We ran r²SCAN on Fe$_2$CoP (No. 82) and found that its net magnetization is 1.58 T and its DOS spin polarization at E$_F$ is -60 %. When MnAmSe$_3$ (No. 63) is calculated with r²SCAN, the net magnetization is 1.04 T and the DOS spin polarization at E$_F$ is 100 %. We ran r²SCAN+rVV10 on YPu$_3$Te$_4$ (No. 65) and found that its net magnetization is 0.28 T and its DOS spin polarization at E$_F$ is 20 %. We ran r²SCAN+U on Cu$_2$Mn$_3$O$_8$ (No. 12) and found that its net magnetization is 0.62 T. We ran r²SCAN on CoRh4CuGa2 (P4/mmm) and found that its net magnetization is 0.41 T and its DOS spin polarization at E$_F$ is -17 %. We ran r²SCAN on FeNi$_5$ (No. 12) and found that its net magnetization is 1.17 T and its DOS spin polarization at E$_F$ is -65 %. We ran r²SCAN+rVV10 on KNaNbCl$_6$ (No. 163) and found that its net magnetization is 0.046 T. When CaPdUSe$_3$ (No. 11) is calculated with r²SCAN, the net magnetization is 0.19 T and the DOS spin polarization at E$_F$ is 70 %. We ran r²SCAN+rVV10 on C$_6$H$_6$N$_4$NiS$_2$ (No. 19) and found that its net magnetization is 0.10 T. We ran r²SCAN+rVV10 on K$_2$LiNp$_3$S$_8$ (No. 1) and found that its net magnetization is 0.22 T. When Ni$_6$Ir$_2$Ga (No. 2) is calculated with r²SCAN, the net magnetization is 0.45 T and the DOS spin polarization at E$_F$ is -36 %. When Cs$_2$MgVF$_6$ (No. 225) is calculated with r²SCAN+U, the net magnetization is 0.23 T. When Y$_3$Se$_2$ (No. 166) is calculated with r²SCAN+rVV10, the net magnetization is 0.093 T and the DOS spin polarization at E$_F$ is -37 %. When FeThI (No. 164) is calculated with r²SCAN+rVV10, the net magnetization is 0.15 T and the DOS spin polarization at E$_F$ is 5 %. When Cs$_2$Ce$_2$HfS$_6$ (No. 12) is calculated with r²SCAN+rVV10, the net magnetization is 0.067 T. When K$_5$Ti$_2$F$_{12}$ (No. 1) is calculated with r²SCAN+U, the net magnetization is 0.034 T.